DFT results

- LiBaClF2 [Cmcm, orthorhombic]: DFT (r2SCAN) minimum Li–F interatomic distance 1.83 angstrom, minimum Ba–F interatomic distance 2.67 angstrom, minimum Li–Cl interatomic distance 2.86 angstrom
- KSrBO3 [P63/mmc, hexagonal]: DFT (r2SCAN) minimum B–O interatomic distance 1.39 angstrom, minimum Sr–O interatomic distance 2.50 angstrom, minimum K–O interatomic distance 2.82 angstrom
- gamma-P3N5 [Imm2]: DFT (r2SCAN) minimum P–N interatomic distance 1.57 angstrom
- K3Tb2TmSe6 [C2/m, monoclinic]: r²SCAN+rVV10 minimum Tm–Se interatomic distance 2.84 angstrom, minimum Tb–Se interatomic distance 2.88 angstrom, minimum K–Se interatomic distance 3.25 angstrom